{"formula": "La2ZrS5", "sg": "Pnma", "xc": "r²SCAN", "La rms displacement from equilibrium along a, ⟨u_a²⟩^(1/2), at 298 K [Å]": 0.091, "rms displacement u_rms of La along [010] at T = 298 K [Å]": 0.074, "rms displacement of La along c at 298 K [Å]": 0.087, "Zr rms displacement from equilibrium along a, ⟨u_a²⟩^(1/2), at 298 K [Å]": 0.079, "rms displacement u_rms of Zr along [010] at T = 298 K [Å]": 0.080, "rms displacement of Zr along c at 298 K [Å]": 0.075}